DFT results

When Pr2SiO4(CN2) [P-1] is calculated with r2SCANh, the static dielectric constant is 11.6.
We ran DFT-HSE06 on cubic MgTe [Fm-3m, #225] and found that its static dielectric constant is 24.2. Experiment gives MgTe (β, wurtzite, P63mc) a static permittivity of 6.1.
We ran DFT-r2SCAN on CaGaTaO5 [C2/c] and found that its static dielectric constant is 30.4.
When trigonal ordered Mg0.5Zn3.5SO3 [P3m1, #156] is calculated with DFT-r2SCAN, the static dielectric constant is 9.2.
When orthorhombic ordered Hg0.5Zn0.5Se [Pmn2_1, #31] is calculated with r2SCAN and r2SCAN+rVV10, the static dielectric constant is 14.9.
We ran DFT-r2SCAN on trigonal Y6Al2SiS14 [P3, #143] and found that its static dielectric constant is 16.0.
We ran DFT-r2SCAN on triclinic Y4Zr3O12 [P-1, #2] and found that its static dielectric constant is 18.9.
When YSc3O6 [P21/m] is calculated with DFT-r2SCAN, the static dielectric constant is 19.8.